Calculations on Cu1 In2 Pd4 Y1 (R-3m, #166) with r2SCAN meta-GGA yield a formation energy per atom of -0.61 eV/atom. With r²SCAN+U, we obtain for Co1 O5 Sr2 Y1 (P1, #1) a formation energy per atom of -2.82 eV/atom.